Calculated properties

At the r2SCAN meta-GGA level, RbPmF<sub>4</sub> (Pnma, orthorhombic) shows a conduction-band density-of-states effective mass of 0.62 m_e, an effective density of states in the conduction band at 300 K of 1.2e+19 cm^-3, an energy separation to the next conduction band of 0.07 eV, a valence-band hole effective mass of 17 m_e, a m*<sub>DOS</sub>,h of 20 m_e and an effective valence band density of states (300 K) of 2.2e+21 cm^-3.
At the r2SCAN meta-GGA level, Hf<sub>2</sub>Be<sub>17</sub> (R-3m, rhombohedral) shows a compression modulus of 134 GPa.
At the HSE06 + spin-orbit coupling level, chromium diphosphide (C2/m, monoclinic) shows an intrinsic conductivity per relaxation time σ/τ at 300 K along the least conductive axis of 49 ×10¹⁸ per Ω m s, an intrinsic conductivity per relaxation time σ/τ at 600 K along the least conductive axis of 49 ×10¹⁸ per Ω m s and an intrinsic conductivity per relaxation time σ/τ at 900 K along the least conductive axis of 50 ×10¹⁸ per Ω m s.
At the DFT (PBEsol) level, Al<sub>3</sub>PAs<sub>2</sub> (Cmc2<sub>1</sub>, orthorhombic) (remark: doubtful) shows an average electron effective mass of 0.31 m_e.